Calculations on PtRuY<sub>2</sub> (space group P4/mmm, no. 123) with r²SCAN yield a 4d-projected electron count per Y site in the occupied bands of 2.0, a centroid of the occupied Y 4d PDOS (E<sub>F</sub> = 0) of -2.52 eV, a 4d-projected electron count per Ru site in the occupied bands of 7.5, a centroid of the occupied Ru 4d PDOS (E<sub>F</sub> = 0) of -1.78 eV, a 5d-projected electron count per Pt site in the occupied bands of 9.0 and a centroid of the occupied Pt 5d PDOS (E<sub>F</sub> = 0) of -3.56 eV. With r²SCAN, we obtain for NbHf (space group P2<sub>1</sub>/m, no. 11) a 5d-projected electron count per Hf site in the occupied bands of 3.0, a centroid of the occupied Hf 5d PDOS (E<sub>F</sub> = 0) of -1.59 eV, a 4d-projected electron count per Nb site in the occupied bands of 4.3 and a centroid of the occupied Nb 4d PDOS (E<sub>F</sub> = 0) of -1.52 eV. Calculations on C<sub>20</sub>H<sub>14</sub>F<sub>4</sub>I<sub>2</sub>N<sub>4</sub>O<sub>2</sub> (space group P-1, no. 2) with r²SCAN+rVV10 yield a 2p-projected electron count per C site in the occupied bands of 2.6, a DOS-weighted average of E − E<sub>VBM</sub> over occupied C 2p states of -5.29 eV, a 1s-projected electron count per H site in the occupied bands of 0.7, a DOS-weighted average of E − E<sub>VBM</sub> over occupied H 1s states of -5.98 eV, a 2p-projected electron count per O site in the occupied bands of 4.7 and a DOS-weighted average of E − E<sub>VBM</sub> over occupied O 2p states of -3.14 eV. With r²SCAN, we obtain for Ga<sub>2</sub>CuPt<sub>4</sub>Mg (space group R-3m, no. 166) a 5d-projected electron count per Pt site in the occupied bands of 9.2, a centroid of the occupied Pt 5d PDOS (E<sub>F</sub> = 0) of -3.75 eV, a 3d-projected electron count per Cu site in the occupied bands of 9.7, a centroid of the occupied Cu 3d PDOS (E<sub>F</sub> = 0) of -2.70 eV, a 4s-projected electron count per Ga site in the occupied bands of 1.2 and a centroid of the occupied Ga 4s PDOS (E<sub>F</sub> = 0) of -7.98 eV. With r²SCAN, we obtain for SnAl<sub>3</sub>IrY<sub>3</sub>Si (space group P-6, no. 174) a 4d-projected electron count per Y site in the occupied bands of 2.2, a centroid of the occupied Y 4d PDOS (E<sub>F</sub> = 0) of -2.73 eV, a 5d-projected electron count per Ir site in the occupied bands of 8.1, a centroid of the occupied Ir 5d PDOS (E<sub>F</sub> = 0) of -3.18 eV, a 3p-projected electron count per Al site in the occupied bands of 2.2 and a centroid of the occupied Al 3p PDOS (E<sub>F</sub> = 0) of -3.70 eV. Calculations on Sc4Ru2GaSn (space group R-3m) with r²SCAN yield a 4p-projected electron count per Ga site in the occupied bands of 2.6, a centroid of the occupied Ga 4p PDOS (E<sub>F</sub> = 0) of -2.60 eV, a 5s-projected electron count per Sn site in the occupied bands of 1.4, a centroid of the occupied Sn 5s PDOS (E<sub>F</sub> = 0) of -8.35 eV, a 5p-projected electron count per Sn site in the occupied bands of 3.2 and a centroid of the occupied Sn 5p PDOS (E<sub>F</sub> = 0) of -3.17 eV. With r²SCAN, we obtain for Al<sub>5</sub>Ag<sub>3</sub>La<sub>2</sub> (space group P-4m2, no. 115) a 5d-projected electron count per La site in the occupied bands of 2.2, a centroid of the occupied La 5d PDOS (E<sub>F</sub> = 0) of -2.16 eV, a 4f-projected electron count per La site in the occupied bands of 0.2, a centroid of the occupied La 4f PDOS (E<sub>F</sub> = 0) of -1.57 eV, a 4d-projected electron count per Ag site in the occupied bands of 9.8 and a centroid of the occupied Ag 4d PDOS (E<sub>F</sub> = 0) of -5.24 eV. Calculations on Ti<sub>4</sub>C<sub>2</sub>P (space group Cmcm, no. 63) with r²SCAN yield a 3d-projected electron count per Ti site in the occupied bands of 2.9, a centroid of the occupied Ti 3d PDOS (E<sub>F</sub> = 0) of -2.55 eV, a 2p-projected electron count per C site in the occupied bands of 3.4, a centroid of the occupied C 2p PDOS (E<sub>F</sub> = 0) of -3.41 eV, a 3p-projected electron count per P site in the occupied bands of 3.9 and a centroid of the occupied P 3p PDOS (E<sub>F</sub> = 0) of -4.23 eV. Calculations on C<sub>13</sub>H<sub>11</sub>NNiO<sub>6</sub> (space group P-1, no. 2) with r²SCAN+rVV10 yield a 2p-projected electron count per N site in the occupied bands of 3.5, a DOS-weighted average of E − E<sub>VBM</sub> over occupied N 2p states of -4.94 eV, a 1s-projected electron count per H site in the occupied bands of 0.6, a DOS-weighted average of E − E<sub>VBM</sub> over occupied H 1s states of -6.71 eV, a 3d-projected electron count per Ni site in the occupied bands of 8.2 and a DOS-weighted average of E − E<sub>VBM</sub> over occupied Ni 3d states of -1.17 eV. Calculations on NiCeTlSe<sub>3</sub> (space group P2<sub>1</sub>/m, no. 11) with r²SCAN+rVV10 yield a 3d-projected electron count per Ni site in the occupied bands of 8.6, a centroid of the occupied Ni 3d PDOS (E<sub>F</sub> = 0) of -2.30 eV, a 4p-projected electron count per Se site in the occupied bands of 4.5 and a centroid of the occupied Se 4p PDOS (E<sub>F</sub> = 0) of -2.73 eV. Calculations on Ca2ScPuO6 (space group P21/c) with r²SCAN+U yield a 3d-projected electron count per Sc site in the occupied bands of 1.2, a DOS-weighted average of E − E<sub>VBM</sub> over occupied Sc 3d states of -2.77 eV, a 6d-projected electron count per Pu site in the occupied bands of 1.6, a DOS-weighted average of E − E<sub>VBM</sub> over occupied Pu 6d states of -3.31 eV, a 5f-projected electron count per Pu site in the occupied bands of 4.6 and a DOS-weighted average of E − E<sub>VBM</sub> over occupied Pu 5f states of -1.63 eV. Calculations on Pd<sub>3</sub>La<sub>2</sub>Si (space group Fmmm, no. 69) with r²SCAN yield a 5d-projected electron count per La site in the occupied bands of 1.9, a centroid of the occupied La 5d PDOS (E<sub>F</sub> = 0) of -2.36 eV, a 4f-projected electron count per La site in the occupied bands of 0.2, a centroid of the occupied La 4f PDOS (E<sub>F</sub> = 0) of -1.95 eV, a 4d-projected electron count per Pd site in the occupied bands of 9.3 and a centroid of the occupied Pd 4d PDOS (E<sub>F</sub> = 0) of -3.19 eV. With r²SCAN, we obtain for Ti2RhPdGa2 (space group P-6m2) a 3d-projected electron count per Ti site in the occupied bands of 2.9, a centroid of the occupied Ti 3d PDOS (E<sub>F</sub> = 0) of -1.81 eV, a 4d-projected electron count per Rh site in the occupied bands of 8.3, a centroid of the occupied Rh 4d PDOS (E<sub>F</sub> = 0) of -3.06 eV, a 4d-projected electron count per Pd site in the occupied bands of 9.2 and a centroid of the occupied Pd 4d PDOS (E<sub>F</sub> = 0) of -4.06 eV. With r²SCAN, we obtain for Hf<sub>2</sub>AcLiN<sub>4</sub> (space group Cmcm, no. 63) a 6d-projected electron count per Ac site in the occupied bands of 1.4, a DOS-weighted average of E − E<sub>VBM</sub> over occupied Ac 6d states of -2.65 eV, a 5f-projected electron count per Ac site in the occupied bands of 0.5, a DOS-weighted average of E − E<sub>VBM</sub> over occupied Ac 5f states of -2.05 eV, a 5d-projected electron count per Hf site in the occupied bands of 2.0 and a DOS-weighted average of E − E<sub>VBM</sub> over occupied Hf 5d states of -2.96 eV. With r²SCAN, we obtain for VSr<sub>3</sub>O<sub>6</sub> (space group Cmc2<sub>1</sub>, no. 36) a 3d-projected electron count per V site in the occupied bands of 3.0, a DOS-weighted average of E − E<sub>VBM</sub> over occupied V 3d states of -3.69 eV, a 2p-projected electron count per O site in the occupied bands of 5.0 and a DOS-weighted average of E − E<sub>VBM</sub> over occupied O 2p states of -2.01 eV. Calculations on Al<sub>4</sub>GaIn<sub>3</sub>Ba<sub>2</sub> (space group P-4m2, no. 115) with r²SCAN yield a 5p-projected electron count per Ba site in the occupied bands of 5.9, a centroid of the occupied Ba 5p PDOS (E<sub>F</sub> = 0) of -13.93 eV, a 5s-projected electron count per In site in the occupied bands of 1.1, a centroid of the occupied In 5s PDOS (E<sub>F</sub> = 0) of -6.11 eV, a 5p-projected electron count per In site in the occupied bands of 2.5 and a centroid of the occupied In 5p PDOS (E<sub>F</sub> = 0) of -2.87 eV. With r²SCAN, we obtain for GaAgSr<sub>2</sub> (space group P2<sub>1</sub>/m, no. 11) a 4d-projected electron count per Ag site in the occupied bands of 9.9, a centroid of the occupied Ag 4d PDOS (E<sub>F</sub> = 0) of -5.05 eV, a 4s-projected electron count per Ga site in the occupied bands of 1.6, a centroid of the occupied Ga 4s PDOS (E<sub>F</sub> = 0) of -5.86 eV, a 4p-projected electron count per Ga site in the occupied bands of 3.3 and a centroid of the occupied Ga 4p PDOS (E<sub>F</sub> = 0) of -1.18 eV. With r²SCAN, we obtain for BiTi<sub>3</sub> (space group Cmcm, no. 63) a 3d-projected electron count per Ti site in the occupied bands of 3.0, a centroid of the occupied Ti 3d PDOS (E<sub>F</sub> = 0) of -1.29 eV, a 6s-projected electron count per Bi site in the occupied bands of 1.6, a centroid of the occupied Bi 6s PDOS (E<sub>F</sub> = 0) of -12.17 eV, a 6p-projected electron count per Bi site in the occupied bands of 3.8 and a centroid of the occupied Bi 6p PDOS (E<sub>F</sub> = 0) of -4.03 eV. With r²SCAN, we obtain for ZnNi<sub>3</sub>Ce<sub>2</sub>Si<sub>4</sub> (space group P-4m2, no. 115) a 5d-projected electron count per Ce site in the occupied bands of 2.7, a centroid of the occupied Ce 5d PDOS (E<sub>F</sub> = 0) of -3.01 eV, a 4f-projected electron count per Ce site in the occupied bands of 1.1, a centroid of the occupied Ce 4f PDOS (E<sub>F</sub> = 0) of -0.65 eV, a 3d-projected electron count per Ni site in the occupied bands of 8.8 and a centroid of the occupied Ni 3d PDOS (E<sub>F</sub> = 0) of -2.38 eV. With r²SCAN+rVV10, we obtain for Bi<sub>4</sub>Pd<sub>3</sub>RhSr<sub>2</sub> (space group P-4m2, no. 115) a 6p-projected electron count per Bi site in the occupied bands of 3.6 and a centroid of the occupied Bi 6p PDOS (E<sub>F</sub> = 0) of -3.21 eV. Calculations on Na2Pb3PuSe6 (space group C2/m) with r²SCAN+rVV10 yield a 6s-projected electron count per Pb site in the occupied bands of 1.9, a DOS-weighted average of E − E<sub>VBM</sub> over occupied Pb 6s states of -7.01 eV, a 6p-projected electron count per Pb site in the occupied bands of 1.6, a 6d-projected electron count per Pu site in the occupied bands of 2.4, a 5f-projected electron count per Pu site in the occupied bands of 5.1 and a DOS-weighted average of E − E<sub>VBM</sub> over occupied Pu 5f states of -1.39 eV. With r²SCAN, we obtain for Cu3AmS3 (space group P-31m) a 3d-projected electron count per Cu site in the occupied bands of 9.7, a centroid of the occupied Cu 3d PDOS (E<sub>F</sub> = 0) of -2.42 eV, a 6d-projected electron count per Am site in the occupied bands of 2.1, a 5f-projected electron count per Am site in the occupied bands of 6.6, a centroid of the occupied Am 5f PDOS (E<sub>F</sub> = 0) of -0.66 eV and a 3p-projected electron count per S site in the occupied bands of 4.7. Calculations on Pt<sub>4</sub>Y<sub>3</sub>Ge<sub>2</sub> (space group C2/m, no. 12) with r²SCAN yield a 4p-projected electron count per Ge site in the occupied bands of 3.0 and a centroid of the occupied Ge 4p PDOS (E<sub>F</sub> = 0) of -3.59 eV. With r²SCAN+rVV10, we obtain for BiBa<sub>4</sub>Se<sub>2</sub> (space group I4<sub>1</sub>/amd, no. 141) a 5p-projected electron count per Ba site in the occupied bands of 6.0, a centroid of the occupied Ba 5p PDOS (E<sub>F</sub> = 0) of -14.71 eV, a 6s-projected electron count per Bi site in the occupied bands of 1.8, a centroid of the occupied Bi 6s PDOS (E<sub>F</sub> = 0) of -10.61 eV, a 6p-projected electron count per Bi site in the occupied bands of 4.9 and a centroid of the occupied Bi 6p PDOS (E<sub>F</sub> = 0) of -2.08 eV. With r²SCAN, we obtain for PdAs4 (space group P21/c) a 4d-projected electron count per Pd site in the occupied bands of 9.1, a centroid of the occupied Pd 4d PDOS (E<sub>F</sub> = 0) of -3.76 eV, a 4s-projected electron count per As site in the occupied bands of 1.7, a centroid of the occupied As 4s PDOS (E<sub>F</sub> = 0) of -11.36 eV, a 4p-projected electron count per As site in the occupied bands of 3.3 and a centroid of the occupied As 4p PDOS (E<sub>F</sub> = 0) of -4.15 eV. Calculations on C<sub>16</sub>H<sub>16</sub>BFeP (space group P-1, no. 2) with r²SCAN+rVV10 yield a 3p-projected electron count per P site in the occupied bands of 2.6, a DOS-weighted average of E − E<sub>VBM</sub> over occupied P 3p states of -6.00 eV, a 1s-projected electron count per H site in the occupied bands of 0.7 and a DOS-weighted average of E − E<sub>VBM</sub> over occupied H 1s states of -6.06 eV. With r²SCAN, we obtain for SrMg2Pt4Ge4 (space group I-42m) a 5d-projected electron count per Pt site in the occupied bands of 9.1, a centroid of the occupied Pt 5d PDOS (E<sub>F</sub> = 0) of -4.21 eV, a 4s-projected electron count per Ge site in the occupied bands of 1.6, a centroid of the occupied Ge 4s PDOS (E<sub>F</sub> = 0) of -9.19 eV, a 4p-projected electron count per Ge site in the occupied bands of 3.1 and a centroid of the occupied Ge 4p PDOS (E<sub>F</sub> = 0) of -3.77 eV. Calculations on ordered SnI<sub>1.75</sub>Br<sub>0.25</sub> (space group P3m1, no. 156) with r²SCAN+rVV10 yield a 5s-projected electron count per Sn site in the occupied bands of 2.0, a DOS-weighted average of E − E<sub>VBM</sub> over occupied Sn 5s states of -5.50 eV, a 5p-projected electron count per Sn site in the occupied bands of 1.6, a 5p-projected electron count per I site in the occupied bands of 5.2, a DOS-weighted average of E − E<sub>VBM</sub> over occupied I 5p states of -2.22 eV and a 4p-projected electron count per Br site in the occupied bands of 5.3. Calculations on C<sub>12</sub>H<sub>16</sub>N<sub>2</sub>O<sub>4</sub> (space group P-1, no. 2) with r²SCAN+rVV10 yield a 2p-projected electron count per N site in the occupied bands of 2.7 and a DOS-weighted average of E − E<sub>VBM</sub> over occupied N 2p states of -6.79 eV. With r²SCAN+rVV10, we obtain for Np<sub>3</sub>PbK<sub>3</sub>S<sub>8</sub> (space group R-3m, no. 166) a 3p-projected electron count per K site in the occupied bands of 6.0, a centroid of the occupied K 3p PDOS (E<sub>F</sub> = 0) of -14.24 eV, a 6s-projected electron count per Pb site in the occupied bands of 1.9, a centroid of the occupied Pb 6s PDOS (E<sub>F</sub> = 0) of -6.78 eV, a 6p-projected electron count per Pb site in the occupied bands of 1.6 and a 6d-projected electron count per Np site in the occupied bands of 2.2. With r²SCAN, we obtain for Al<sub>4</sub>IrYGe<sub>2</sub> (space group R-3m, no. 166) a 4d-projected electron count per Y site in the occupied bands of 2.0, a centroid of the occupied Y 4d PDOS (E<sub>F</sub> = 0) of -2.69 eV, a 5d-projected electron count per Ir site in the occupied bands of 8.3, a centroid of the occupied Ir 5d PDOS (E<sub>F</sub> = 0) of -3.28 eV, a 3p-projected electron count per Al site in the occupied bands of 1.9 and a centroid of the occupied Al 3p PDOS (E<sub>F</sub> = 0) of -4.11 eV. Calculations on pakhomovskyite (Co<sub>3</sub>(PO<sub>4</sub>)<sub>2</sub>·8H<sub>2</sub>O) with r²SCAN+U+rVV10 yield a 3d-projected electron count per Co site in the occupied bands of 7.2, a DOS-weighted average of E − E<sub>VBM</sub> over occupied Co 3d states of -2.55 eV, a 1s-projected electron count per H site in the occupied bands of 0.4, a DOS-weighted average of E − E<sub>VBM</sub> over occupied H 1s states of -8.23 eV, a 3p-projected electron count per P site in the occupied bands of 1.1 and a DOS-weighted average of E − E<sub>VBM</sub> over occupied P 3p states of -6.02 eV.